First-principles data

According to PBEsol, K1 Pb1 Sb1 (P6₃mc, #186) has a VRH shear modulus G of 11.07 GPa, a VRH Young's modulus of 28.05 GPa, a single-crystal elastic constant C11 of 38.79 GPa, a single-crystal elastic constant C12 of 14.77 GPa and a single-crystal elastic constant C13 of 13.55 GPa.
According to PET-OMAD-S (machine-learned potential), ordered Ge₀.₇₅Si₀.₂₅O₂ (P2/m, #10) has a VRH shear modulus G of 147.3 GPa, a VRH Young's modulus of 366.3 GPa, a Poisson's ratio (Voigt–Reuss–Hill average) of 0.243, a longitudinal acoustic velocity (polycrystalline average) of 8.694 km/s, a polycrystalline transverse sound velocity of 5.067 km/s and a Debye temperature from elastic constants of 804.0 K.
At the PET-OMat-S (machine-learned potential) level, Al3 Fe1 Y1 Zr1 (R3m, #160) shows a VRH shear modulus G of 58.33 GPa, a VRH Young's modulus of 145.8 GPa, a single-crystal elastic constant C11 of 167.9 GPa, a single-crystal elastic constant C12 of 62.37 GPa, a single-crystal elastic constant C13 of 55.89 GPa and a single-crystal elastic constant C33 of 189.0 GPa.
According to EAM (force field), FePdPt2 (P4/mmm) has a VRH shear modulus G of 73.90 GPa, a VRH Young's modulus of 202.5 GPa, a single-crystal elastic constant C11 of 319.7 GPa, a single-crystal elastic constant C12 of 226.2 GPa, a single-crystal elastic constant C13 of 230.0 GPa and a single-crystal elastic constant C33 of 330.9 GPa.
At the PET-OMat-S (machine-learned potential) level, Cd1 Co3 O4 (R3m, #160) (remark: not the ground state) shows a VRH shear modulus G of 24.41 GPa, a VRH Young's modulus of 68.35 GPa, a single-crystal elastic constant C11 of 151.8 GPa, a single-crystal elastic constant C12 of 95.07 GPa, a single-crystal elastic constant C13 of 85.53 GPa and a single-crystal elastic constant C33 of 189.5 GPa.
According to PET-OMat-S+D3(BJ) (machine-learned potential), K1 Se2 Ta1 (P6̄m2, #187) has a VRH shear modulus G of 45.76 GPa, a VRH Young's modulus of 113.1 GPa, a single-crystal elastic constant C11 of 139.8 GPa, a single-crystal elastic constant C12 of 48.63 GPa, a single-crystal elastic constant C13 of 33.87 GPa and a single-crystal elastic constant C33 of 132.6 GPa.
According to PBEsol, B2 Ba1 O6 Yb1 (R3̄, #148) has a VRH shear modulus G of 27.84 GPa, a VRH Young's modulus of 74.62 GPa, a single-crystal elastic constant C11 of 156.6 GPa, a single-crystal elastic constant C12 of 66.08 GPa, a single-crystal elastic constant C13 of 61.10 GPa and a single-crystal elastic constant C33 of 73.04 GPa.
At the PET-OMat-S (machine-learned potential) level, Ir1 Ni3 Pt3 (R3̄, #148) shows a VRH shear modulus G of 84.84 GPa, a VRH Young's modulus of 225.8 GPa, a single-crystal elastic constant C11 of 354.0 GPa, a single-crystal elastic constant C12 of 171.0 GPa, a single-crystal elastic constant C13 of 146.7 GPa and a single-crystal elastic constant C33 of 367.8 GPa.
According to PET-OMat-S (machine-learned potential), Cu1 In1 Pd1 Ti1 (F4̄3m, #216) has a VRH shear modulus G of 32.29 GPa, a VRH Young's modulus of 89.28 GPa, a single-crystal elastic constant C11 of 139.3 GPa, a single-crystal elastic constant C12 of 120.5 GPa, a single-crystal elastic constant C44 of 68.89 GPa and a Poisson's ratio (Voigt–Reuss–Hill average) of 0.383.
At the MACE-MPA-0 (machine-learned potential) level, Cu1 Ge2 Mn1 Sr1 (I4̄m2, #119) shows a VRH shear modulus G of 37.17 GPa, a VRH Young's modulus of 92.56 GPa, a single-crystal elastic constant C11 of 114.0 GPa, a single-crystal elastic constant C12 of 17.89 GPa, a single-crystal elastic constant C13 of 46.65 GPa and a single-crystal elastic constant C33 of 94.53 GPa.
According to MACE-MPA-0 (machine-learned potential), Ca2 Co3 La4 Ni1 (Cm, #8) (remark: doubtful: it relaxed to a cell whose proportions differ from the given one's by over 8%) has a VRH shear modulus G of 13.11 GPa, a VRH Young's modulus of 34.47 GPa, a maximum phonon frequency at Γ (simulation cell) of 159.6 cm⁻¹, a CaLa₂Ni₂–CaLa₂Co₂ mixing energy (Cmmm endmembers as reference) of 5.335 meV per atom, a Poisson's ratio (Voigt–Reuss–Hill average) of 0.315 and a longitudinal acoustic velocity (polycrystalline average) of 2.986 km/s.
At the PET-OMAD-S+D3(BJ) (machine-learned potential) level, Ag2LiSbS4 (I-42m) shows a VRH shear modulus G of 13.84 GPa, a VRH Young's modulus of 37.91 GPa, a single-crystal elastic constant C11 of 56.08 GPa, a single-crystal elastic constant C12 of 40.59 GPa, a single-crystal elastic constant C13 of 44.86 GPa and a single-crystal elastic constant C33 of 66.31 GPa.
According to PBEsol, Ag1 Cu1 S1 Se3 Sn1 Sr1 (P1, #1) has a VRH shear modulus G of 14.66 GPa, a VRH Young's modulus of 39.07 GPa, a Poisson's ratio (Voigt–Reuss–Hill average) of 0.332, a longitudinal acoustic velocity (polycrystalline average) of 3.248 km/s and a polycrystalline transverse sound velocity of 1.627 km/s.
At the PET-MAD-S 1.6 (machine-learned potential) level, Cd4 Si2 Sr3 (C2/m, #12) shows a VRH shear modulus G of 25.05 GPa, a VRH Young's modulus of 62.18 GPa, a Poisson's ratio (Voigt–Reuss–Hill average) of 0.241, a longitudinal acoustic velocity (polycrystalline average) of 3.774 km/s, a polycrystalline transverse sound velocity of 2.204 km/s and a Debye temperature from elastic constants of 241.1 K.
At the PET-MAD-S 1.6 (machine-learned potential) level, Mg4Ag5PdSn2 (Cm) shows a VRH shear modulus G of 22.70 GPa, a VRH Young's modulus of 61.69 GPa, a maximum phonon frequency at Γ (simulation cell) of 242.2 cm⁻¹, a Mg₂Pd₃Sn–Mg₂Ag₃Sn mixing energy (P3̄m1 endmembers as reference) of -5.179 meV per atom, a Poisson's ratio (Voigt–Reuss–Hill average) of 0.359 and a longitudinal acoustic velocity (polycrystalline average) of 3.731 km/s.
According to MACE-MPA-0 (machine-learned potential), Bi2 Fe1 O6 Sc1 (P4/mmm, #123) has a VRH shear modulus G of 76.27 GPa, a VRH Young's modulus of 195.3 GPa, a single-crystal elastic constant C11 of 254.8 GPa, a single-crystal elastic constant C12 of 94.84 GPa, a single-crystal elastic constant C13 of 94.99 GPa and a single-crystal elastic constant C33 of 252.2 GPa.